With r2SCAN + spin-orbit coupling, we obtain for electrons in Pd3Ga7 in Im-3m (remark: The undoped crystal's own electrons and holes change the coefficient by 10 μV/K or more up to 10²¹ per cm³ at 300 K, up to 10²¹ at 600 K and up to 10²¹ at 900 K, and the second set's often at heavier doping and lower temperature too. Those values, of which some even have their sign reversed, hang on the overlap, and on giving electrons and holes the same relaxation time. HSE06 gives these bands no gap) a Seebeck coefficient at room temperature and a carrier concentration of 1e+18 cm⁻³ of 2 μV K⁻¹, a Seebeck coefficient at room temperature and a carrier concentration of 1e+19 cm⁻³ of 2 μV K⁻¹, a Seebeck coefficient at room temperature and a carrier concentration of 1e+20 cm⁻³ of 3 μV K⁻¹ and a Seebeck coefficient at room temperature and a carrier concentration of 1e+21 cm⁻³ of 3 μV K⁻¹.
With r2SCAN + spin-orbit coupling, we obtain for hole carriers in La<sub>2</sub>AgGaS<sub>5</sub> in Cmc2<sub>1</sub> (remark: The undoped crystal's own electrons and holes change the coefficient by 10 μV/K or more up to 10¹⁸ per cm³ at 900 K, and the second set's often at heavier doping and lower temperature too. Those values hang on the gap, and on giving electrons and holes the same relaxation time. r2SCAN usually makes a gap too narrow. HSE06 gives these bands a gap of 2.11 eV) a Seebeck coefficient at room temperature and a carrier concentration of 1e+18 cm⁻³ of 710 μV K⁻¹, a Seebeck coefficient at room temperature and a carrier concentration of 1e+19 cm⁻³ of 512 μV K⁻¹, a Seebeck coefficient at room temperature and a carrier concentration of 1e+20 cm⁻³ of 317 μV K⁻¹ and a Seebeck coefficient at room temperature and a carrier concentration of 1e+21 cm⁻³ of 139 μV K⁻¹.
Calculations on negative charge carriers (e⁻) in Zn<sub>4</sub>SeS<sub>3</sub> in R3m with HSE06 + spin-orbit coupling yield a Seebeck coefficient at room temperature and a carrier concentration of 1e+18 cm⁻³ of -279 μV K⁻¹, a Seebeck coefficient at room temperature and a carrier concentration of 1e+19 cm⁻³ of -111 μV K⁻¹ and a Seebeck coefficient at room temperature and a carrier concentration of 1e+20 cm⁻³ of -28 μV K⁻¹.
Calculations on negative charge carriers (e⁻) in SrTiF<sub>6</sub> in Fm-3m with HSE06 + spin-orbit coupling (remark: The electrons are so heavy that they may hop rather than move in bands, which the calculation assumes) yield a Seebeck coefficient at room temperature and a carrier concentration of 1e+18 cm⁻³ of -828 μV K⁻¹, a Seebeck coefficient at room temperature and a carrier concentration of 1e+19 cm⁻³ of -630 μV K⁻¹, a Seebeck coefficient at room temperature and a carrier concentration of 1e+20 cm⁻³ of -431 μV K⁻¹ and a Seebeck coefficient at room temperature and a carrier concentration of 1e+21 cm⁻³ of -232 μV K⁻¹.
Calculations on negative charge carriers (e⁻) in RhIn<sub>3</sub> in P4<sub>2</sub>/mnm with HSE06 + spin-orbit coupling yield a Seebeck coefficient at room temperature and a carrier concentration of 1e+18 cm⁻³ of -2 μV K⁻¹, a Seebeck coefficient at room temperature and a carrier concentration of 1e+19 cm⁻³ of -2 μV K⁻¹, a Seebeck coefficient at room temperature and a carrier concentration of 1e+20 cm⁻³ of -2 μV K⁻¹ and a Seebeck coefficient at room temperature and a carrier concentration of 1e+21 cm⁻³ of 0 μV K⁻¹.
With r2SCAN + spin-orbit coupling, we obtain for negative charge carriers (e⁻) in pseudobrookite-type Ga<sub>2</sub>TiO<sub>5</sub> a Seebeck coefficient at room temperature and a carrier concentration of 1e+18 cm⁻³ of -560 μV K⁻¹, a Seebeck coefficient at room temperature and a carrier concentration of 1e+19 cm⁻³ of -363 μV K⁻¹, a Seebeck coefficient at room temperature and a carrier concentration of 1e+20 cm⁻³ of -178 μV K⁻¹ and a Seebeck coefficient at room temperature and a carrier concentration of 1e+21 cm⁻³ of -64 μV K⁻¹.
With r2SCAN + spin-orbit coupling, we obtain for negative charge carriers (e⁻) in Ge<sub>2</sub>SeS in Pmc2<sub>1</sub> a Seebeck coefficient at room temperature and a carrier concentration of 1e+18 cm⁻³ of -520 μV K⁻¹, a Seebeck coefficient at room temperature and a carrier concentration of 1e+19 cm⁻³ of -329 μV K⁻¹, a Seebeck coefficient at room temperature and a carrier concentration of 1e+20 cm⁻³ of -172 μV K⁻¹ and a Seebeck coefficient at room temperature and a carrier concentration of 1e+21 cm⁻³ of -50 μV K⁻¹.
Calculations on negative charge carriers (e⁻) in Sn<sub>2</sub>TeSe<sub>6</sub> in C2/m with r2SCAN + spin-orbit coupling (remark: The undoped crystal's own electrons and holes change the coefficient by 10 μV/K or more up to 10¹⁹ per cm³ at 600 K and up to 10²⁰ at 900 K, and the second set's often at heavier doping and lower temperature too. Those values hang on the gap, and on giving electrons and holes the same relaxation time. r2SCAN usually makes a gap too narrow. HSE06 gives these bands a gap of 0.58 eV) yield a Seebeck coefficient at room temperature and a carrier concentration of 1e+18 cm⁻³ of -463 μV K⁻¹, a Seebeck coefficient at room temperature and a carrier concentration of 1e+19 cm⁻³ of -273 μV K⁻¹, a Seebeck coefficient at room temperature and a carrier concentration of 1e+20 cm⁻³ of -116 μV K⁻¹ and a Seebeck coefficient at room temperature and a carrier concentration of 1e+21 cm⁻³ of -30 μV K⁻¹.
With HSE06 + spin-orbit coupling, we obtain for hole carriers in LiBa<sub>2</sub>Si<sub>3</sub> in Fddd a Seebeck coefficient at room temperature and a carrier concentration of 1e+18 cm⁻³ of 575 μV K⁻¹, a Seebeck coefficient at room temperature and a carrier concentration of 1e+19 cm⁻³ of 416 μV K⁻¹, a Seebeck coefficient at room temperature and a carrier concentration of 1e+20 cm⁻³ of 221 μV K⁻¹ and a Seebeck coefficient at room temperature and a carrier concentration of 1e+21 cm⁻³ of 48 μV K⁻¹.
Calculations on hole carriers in AgGeNbO<sub>5</sub> in C2/c with HSE06 + spin-orbit coupling (remark: The holes are so heavy that they may hop rather than move in bands, which the calculation assumes) yield a Seebeck coefficient at room temperature and a carrier concentration of 1e+18 cm⁻³ of 757 μV K⁻¹, a Seebeck coefficient at room temperature and a carrier concentration of 1e+19 cm⁻³ of 559 μV K⁻¹, a Seebeck coefficient at room temperature and a carrier concentration of 1e+20 cm⁻³ of 361 μV K⁻¹ and a Seebeck coefficient at room temperature and a carrier concentration of 1e+21 cm⁻³ of 164 μV K⁻¹.
Calculations on electrons in BaU2O7 in I41/amd with r2SCAN + spin-orbit coupling (remark: The electrons are so heavy that they may hop rather than move in bands, which the calculation assumes) yield a Seebeck coefficient at room temperature and a carrier concentration of 1e+18 cm⁻³ of -758 μV K⁻¹, a Seebeck coefficient at room temperature and a carrier concentration of 1e+19 cm⁻³ of -560 μV K⁻¹, a Seebeck coefficient at room temperature and a carrier concentration of 1e+20 cm⁻³ of -364 μV K⁻¹ and a Seebeck coefficient at room temperature and a carrier concentration of 1e+21 cm⁻³ of -181 μV K⁻¹.
With r2SCAN + spin-orbit coupling, we obtain for negative charge carriers (e⁻) in ScSiSe<sub>3</sub> in R-3 a Seebeck coefficient at room temperature and a carrier concentration of 1e+18 cm⁻³ of -630 μV K⁻¹, a Seebeck coefficient at room temperature and a carrier concentration of 1e+19 cm⁻³ of -432 μV K⁻¹, a Seebeck coefficient at room temperature and a carrier concentration of 1e+20 cm⁻³ of -235 μV K⁻¹ and a Seebeck coefficient at room temperature and a carrier concentration of 1e+21 cm⁻³ of -68 μV K⁻¹.
Calculations on negative charge carriers (e⁻) in HgAs<sub>2</sub>O<sub>6</sub> in P-31m with r2SCAN + spin-orbit coupling yield a Seebeck coefficient at room temperature and a carrier concentration of 1e+18 cm⁻³ of -304 μV K⁻¹, a Seebeck coefficient at room temperature and a carrier concentration of 1e+19 cm⁻³ of -129 μV K⁻¹ and a Seebeck coefficient at room temperature and a carrier concentration of 1e+20 cm⁻³ of -34 μV K⁻¹.
Calculations on negative charge carriers (e⁻) in Nb<sub>2</sub>O<sub>5</sub> in C2 with r2SCAN + spin-orbit coupling yield a Seebeck coefficient at room temperature and a carrier concentration of 1e+18 cm⁻³ of -585 μV K⁻¹, a Seebeck coefficient at room temperature and a carrier concentration of 1e+19 cm⁻³ of -388 μV K⁻¹, a Seebeck coefficient at room temperature and a carrier concentration of 1e+20 cm⁻³ of -200 μV K⁻¹ and a Seebeck coefficient at room temperature and a carrier concentration of 1e+21 cm⁻³ of -68 μV K⁻¹.
With r2SCAN + spin-orbit coupling, we obtain for negative charge carriers (e⁻) in Ba<sub>2</sub>YScS<sub>5</sub> in Cmc2<sub>1</sub> a Seebeck coefficient at room temperature and a carrier concentration of 1e+18 cm⁻³ of -428 μV K⁻¹, a Seebeck coefficient at room temperature and a carrier concentration of 1e+19 cm⁻³ of -236 μV K⁻¹ and a Seebeck coefficient at room temperature and a carrier concentration of 1e+20 cm⁻³ of -84 μV K⁻¹.
Calculations on negative charge carriers (e⁻) in diopside-type CaMgGe<sub>2</sub>O<sub>6</sub> with HSE06 + spin-orbit coupling yield a Seebeck coefficient at room temperature and a carrier concentration of 1e+18 cm⁻³ of -378 μV K⁻¹, a Seebeck coefficient at room temperature and a carrier concentration of 1e+19 cm⁻³ of -189 μV K⁻¹ and a Seebeck coefficient at room temperature and a carrier concentration of 1e+20 cm⁻³ of -57 μV K⁻¹.